hexagonal YSiGe (space group P-6m2), P-6m2 ordering, 33% unlike pairs by HSE06 hybrid DFT (remark: doubtful: it includes the strain energy of another functional's geometry) → energy per atom referenced to the P6/mmm atomic arrangement 0.734 meV per atom